PtPdLiGa (space group P4mm) was studied in vdW-DF2, where its unit cell volume equals 62.20 Å³ and its number of formula units Z equals 1.

Al3BN3Sb (space group No. 156) was studied in MACE-MPA-0 (machine-learned potential), where its unit cell volume (Z = 1) equals 99.97 Å³ and its volume per atom equals 12.50 Å³.